DFT results

* Mg$_{2}$ScWO$_{6}$ in R3, no. 146, R3 ordering, 25% unlike pairs: SOGGA (remark: doubtful: it includes the strain energy of another functional's geometry) E$_{rel}$ (reference: R3 ordering, 100% unlike pairs) -2.308 meV/atom